DFT results

P4/mbm Ta₃B₂(100)/P6/mmm TaB₂(10-12) | r²SCAN+rVV10 | interface separation energy 5.44 J/m^2 | minimum atom–atom distance between film and substrate 1.76 Å | Φ(Ta₃B₂) − Φ(TaB₂) -0.74 eV
Ga₂TeSe (P-6m2), uniaxial strain ∥ [11-20]: -2.4% | r²SCAN+D3(BJ) | frequency of the lowest Γ-point optical mode (negative values denote imaginary frequencies) 16.72 cm⁻¹
Ca₂Au₇Al₃ (P-6m2), (11-22) facet | r2SCAN | work function φ 4.0 eV
Zr₂Cr₄Al₃C₃ i-MAX phase | r2SCAN | worst-axis ρ_0λ 59.8 ×10⁻¹⁶ Ω m²
ScNi₂Sn₃ (I4/mmm) | r2SCAN | imaginary part of the dielectric constant due to interband transitions at 0.5 eV 66 | imaginary part of the dielectric constant due to interband transitions at 0.75 eV 31 | imaginary part of the dielectric constant due to interband transitions at 1 eV 24 | imaginary part of the dielectric constant due to interband transitions at 1.25 eV 20 | imaginary part of the dielectric constant due to interband transitions at 1.5 eV 23 | imaginary part of the dielectric constant due to interband transitions at 2 eV 20
BiAl₂S₄ (P4/nnc), sulfur monovacancy (V(S)) | r²SCAN with HSE06 band edges | (+2/0) thermodynamic transition level above the valence band edge 1.67 eV | (+2/0) thermodynamic transition level below the conduction band edge 1.71 eV | (0/-1) thermodynamic transition level above the valence band edge 2.55 eV | (0/-1) thermodynamic transition level below the conduction band edge 0.82 eV
Nb3Se4 (P63/m), at 300 K | r2SCAN | median velocity of phonons carrying heat along the best-conducting direction 1.9 km/s | median τ_ph (heat carriers, highest-κ direction) 13 ps
Nd₃WO₆(BO₃) (P6₃) | r2SCAN | averaged Nd self-IFC 214 N/m | averaged W self-IFC 668 N/m | averaged B self-IFC 633 N/m | averaged O self-IFC 248 N/m
NaCeSiS₄ (P2₁/m) | r2SCAN | hull distance 0.0 meV per atom | cohesive energy (E_coh) 4.65 eV atom⁻¹ | volumetric mass density 3.20 g/cm3
Ba2AgZn3 (Fmmm), neutral Ba vacancy (next to 2 Ag and 10 Zn), 24-atom cell, from the pure elements | HSE06 (remark: doubtful: it includes the strain energy of another functional's geometry) | formation enthalpy 1.8 eV
CrTe3 (P21/c) | r²SCAN+rVV10 | C44 26.0 GPa | C55 19.3 GPa | C66 11.3 GPa | C15 -8.4 GPa | C25 -3.0 GPa | C35 -15.0 GPa
La₁₁Mn₃C₁₈ (R-3), (0001) facet, La termination above La₉Mn₃C₁₈ | r2SCAN | work function φ 2.4 eV
C₁₉H₁₇N (P2₁) | r²SCAN+rVV10 | mean atomic volume 9 A^3/atom
V₄O₇F₅ (P1) | r²SCAN+U | energy offset ΔE to the next same-spin valence band 1.31 eV
SrPd2As2 (I4/mmm) | r2SCAN | lightness (L*) 72 | a* 1 | CIELAB b* 3 | metric chroma C*_ab 3
Zn₃WO₆ (R-3) | r2SCAN | volumetric mass density 7.15 g/cm3 | energy above the lowest-energy combination of other phases 97 meV per atom | cohesive energy (E_coh) 4.76 eV atom⁻¹
Ti₄CN₃ (Pm-3m) | r2SCAN | unscreened intraband plasma energy 6.54 eV | lowest bulk plasmon energy 12.51 eV | plasmonic quality factor −ε_1/ε_2 at 633 nm 0.90 | solar energy absorption of an opaque layer 37 % | fraction of daylight transmitted by a 10-nm-thick film 63 % | average imaginary part of the interband relative permittivity (800–2500 nm) 11
TiNiAl (Amm2) | r2SCAN | net magnetization 0.25 T | spin polarization at the Fermi level 11 %
C₄H₈CuN₄O₈ (C2/c) | r²SCAN+rVV10 | mean atomic volume 9 A^3/atom
Al₂SeSCl₂ (Cm) | r²SCAN+rVV10 | energy separation ΔE to the next valence band 0.13 eV
V₆WFe (Amm2), +1% biaxial strain parallel to (001) | SevenNet-l3i5 (machine-learned potential) | mean atomic volume 13 A^3/atom
CaAlO(BO₃) (Ccc2) | HSEsol | theoretical lowest direct bandgap 6.59 eV | volumetric mass density 2.65 g/cm3 | energy above the lowest-energy combination of other phases 24 meV per atom
DyPd₂Sn (Fm-3m) | r2SCAN | bulk elastic modulus 121 GPa
CaInSb (I4/mmm) | r²SCAN+rVV10 | absolute value of eQV_zz/h at the indium nucleus 89.2 MHz | frequency of the uppermost In NQR line 14.6 MHz | electric field gradient V_zz at Sb 17.6 ×10²¹ V/m² | η_Q(Sb) 0.00 | absolute value of eQV_zz/h at the antimony nucleus 231 MHz | frequency of the uppermost Sb NQR line 69.3 MHz